{"formula": "La₂Rh₃Ge₅ (lanthanum rhodium germanide)", "sg": "#72", "case": "compare: mixture", "xc": "RPBE", "RPBE equilibrium volume [Å³/atom]": 19.59, "ΔE_f (RPBE) [eV per atom]": -0.813}
{"formula": "CsTcH₈ (cesium technetium hydride)", "sg": "#9", "case": "compare: mixture", "xc": "RPBE", "RPBE equilibrium volume [Å³/atom]": 13.51, "ΔE_f (RPBE) [eV per atom]": -0.008}
{"formula": "intermetallic PdCuSn", "sg": "#194", "case": "compare: mixture", "xc": "RPBE", "RPBE equilibrium volume [Å³/atom]": 17.33, "ΔE_f (RPBE) [eV per atom]": -0.190}
{"formula": "KNi₂P₂ (potassium nickel phosphide)", "sg": "#139", "case": "compare: structure", "xc": "RPBE", "RPBE equilibrium volume [Å³/atom]": 19.97, "ΔE_f (RPBE) [eV per atom]": -0.487}